{"compound": "orthorhombic Rh₄RuNi", "space_group": "Pmmm", "method": "DFT (r2SCAN)", "energy above the hull (EAH) [meV/atom]": 52, "cohesive energy [eV per atom]": 5.40, "total density of states (TDOS) at EF [per eV per atom]": 1.18, "bare Sommerfeld coefficient [mJ/(mol K²)]": 16.68, "volumetric mass density [g/cc]": 11.91}
{"compound": "rhombohedral Ni₃Pt(112̄0) surface", "space_group": "R3̄m", "system": "3.9 Å film", "method": "PBEsol+DMFT", "γel [mJ/(mol K²)]": 108.80}
{"compound": "orthorhombic MgSiAsP", "space_group": "I2₁2₁2₁", "method": "DFT (r2SCAN)", "mean linear thermal expansivity at 300 K [10⁻⁶/K]": 3.782, "average Grüneisen parameter at 300 K": 0.506, "heat capacity at 300 K under constant pressure [J/(mol K)]": 85.84, "entropy at 298.15 K [J/(mol K)]": 99.88}
{"compound": "rhombohedral WNbB₄", "space_group": "R3m", "system": "1 + 1 superlattice", "method": "PBEsol+DMFT", "γel [mJ/(mol K²)]": 3.276}
{"compound": "VRh2Pt", "space_group": "Amm2", "method": "DFT (r2SCAN)", "energy above the hull (EAH) [meV/atom]": 3, "cohesive energy [eV per atom]": 5.77, "total density of states (TDOS) at EF [per eV per atom]": 0.76, "bare Sommerfeld coefficient [mJ/(mol K²)]": 7.12, "volumetric mass density [g/cc]": 13.6, "formation energy E_f calculated with spin–orbit coupling (SOC) [eV per atom]": -0.462}
{"compound": "trigonal InVNbC", "space_group": "P3̄m1", "method": "DFT (r2SCAN)", "energy above the hull (EAH) [meV/atom]": 17, "cohesive energy [eV per atom]": 5.74, "total density of states (TDOS) at EF [per eV per atom]": 0.58, "bare Sommerfeld coefficient [mJ/(mol K²)]": 5.48, "volumetric mass density [g/cc]": 7.67}
{"compound": "orthorhombic PdHoGe", "space_group": "Pmmn", "method": "DFT (r2SCAN)", "energy above the hull (EAH) [meV/atom]": 0.0, "total density of states (TDOS) at EF [per eV per atom]": 0.30, "bare Sommerfeld coefficient [mJ/(mol K²)]": 2.16, "volumetric mass density [g/cc]": 9.98}
{"compound": "Ca3Pd4Sb2", "space_group": "C2/m", "method": "DFT (r2SCAN)", "energy above the hull (EAH) [meV/atom]": 59, "cohesive energy [eV per atom]": 3.94, "total density of states (TDOS) at EF [per eV per atom]": 0.22, "bare Sommerfeld coefficient [mJ/(mol K²)]": 4.59, "volumetric mass density [g/cc]": 6.44, "formation energy E_f calculated with spin–orbit coupling (SOC) [eV per atom]": -0.850}
{"compound": "tetragonal NiSrSi₃", "space_group": "I4mm", "method": "DFT (r2SCAN)", "phonon entropy Sph(50 K) [J/(mol K)]": 7.0, "phonon entropy Sph(100 K) [J/(mol K)]": 33.5, "phonon entropy Sph(200 K) [J/(mol K)]": 90.5, "phonon entropy Sph(298 K) [J/(mol K)]": 133.0, "phonon entropy Sph(600 K) [J/(mol K)]": 215.5, "phonon entropy Sph(1000 K) [J/(mol K)]": 278.5}
{"compound": "ScHf4In", "space_group": "Cmmm", "method": "DFT (r2SCAN)", "energy above the hull (EAH) [meV/atom]": 35, "cohesive energy [eV per atom]": 5.46, "total density of states (TDOS) at EF [per eV per atom]": 0.83, "bare Sommerfeld coefficient [mJ/(mol K²)]": 11.76, "volumetric mass density [g/cc]": 10.76, "formation energy E_f calculated with spin–orbit coupling (SOC) [eV per atom]": -0.151}
{"compound": "Hf3Ni4P4", "space_group": "Immm", "method": "DFT (r2SCAN)", "energy above the hull (EAH) [meV/atom]": 86, "cohesive energy [eV per atom]": 5.66, "total density of states (TDOS) at EF [per eV per atom]": 0.32, "bare Sommerfeld coefficient [mJ/(mol K²)]": 8.4, "volumetric mass density [g/cc]": 10.01, "formation energy E_f calculated with spin–orbit coupling (SOC) [eV per atom]": -1.002}
{"compound": "tetragonal CuLa₂Sb₄", "space_group": "P4̄m2", "method": "r2SCAN+rVV10", "energy above the hull (EAH) [meV/atom]": 6, "cohesive energy [eV per atom]": 4.32, "total density of states (TDOS) at EF [per eV per atom]": 0.35, "bare Sommerfeld coefficient [mJ/(mol K²)]": 5.74, "volumetric mass density [g/cc]": 7.12, "formation energy E_f calculated with spin–orbit coupling (SOC) [eV per atom]": -0.930}
{"compound": "tetragonal AgCu₂Zr₂", "space_group": "P4/mbm", "method": "DFT (r2SCAN)", "energy above the hull (EAH) [meV/atom]": 44, "cohesive energy [eV per atom]": 4.52, "total density of states (TDOS) at EF [per eV per atom]": 0.94, "bare Sommerfeld coefficient [mJ/(mol K²)]": 11.05, "volumetric mass density [g/cc]": 8.00}
{"compound": "tetragonal CoSi₄", "space_group": "I4/mmm", "method": "DFT (r2SCAN)", "energy above the hull (EAH) [meV/atom]": 130, "cohesive energy [eV per atom]": 4.79, "total density of states (TDOS) at EF [per eV per atom]": 0.22, "bare Sommerfeld coefficient [mJ/(mol K²)]": 2.55, "volumetric mass density [g/cc]": 4.08}
{"compound": "CaPdTeO6", "space_group": "P-31c", "method": "DFT (r2SCAN)", "Cv(50 K) [J/(mol K)]": 19.8, "Cv(100 K) [J/(mol K)]": 59.4, "Cv(200 K) [J/(mol K)]": 124.2, "Cv(298 K) [J/(mol K)]": 162.9, "Cv(600 K) [J/(mol K)]": 205.2, "Cv(1000 K) [J/(mol K)]": 216.9}
{"compound": "orthorhombic Al₅Zn", "space_group": "Amm2", "method": "DFT (r2SCAN)", "energy above the hull (EAH) [meV/atom]": 60, "cohesive energy [eV per atom]": 3.18, "total density of states (TDOS) at EF [per eV per atom]": 0.37, "bare Sommerfeld coefficient [mJ/(mol K²)]": 5.28, "volumetric mass density [g/cc]": 3.50}